AlF₃ (aluminum fluoride) (No. 182)
functional: HSE06
net magnetic moment: 0.00 μB/atom

V2Be3Si (Cmcm)
functional: r2SCAN
net magnetic moment: 0.00 μB/atom